Within r2SCAN+D4, LiO2Cl (#63) is found to have a formation energy of -0.78 eV per atom. Ba3CdO4 (#38) was studied in WC, where its formation energy equals -2.11 eV per atom. Within r2SCAN meta-GGA, BaInGe (#156) is found to have a formation energy of -0.61 eV per atom. Within rVV10, TiAsPS6 (#146) is found to have a formation energy of -0.56 eV per atom. Within r2SCAN meta-GGA, SrPd3O6 (#65) is found to have a formation energy of -1.09 eV per atom. Within r2SCAN meta-GGA, CaHfNi2Sb2 (P-4m2) is found to have a formation energy of -0.76 eV per atom. defect pyrochlore RbFe2F6 was studied in r2SCAN+U, where its formation energy equals -2.75 eV per atom. Co2NiCu3 (P3m1) was studied in MACE-MPA-0 (machine-learned potential), where its formation energy equals 0.09 eV per atom. CeScBr5 (P21/m) was studied in r2SCAN+rVV10, where its formation energy equals -1.96 eV per atom. Within r2SCAN meta-GGA, TmNiGa2 (#63) is found to have a formation energy of -0.71 eV per atom. Within r2SCAN meta-GGA, KBaBO3 (C2/m) is found to have a formation energy of -2.69 eV per atom. TaMoN (#129) was studied in r2SCAN meta-GGA, where its formation energy equals -0.89 eV per atom.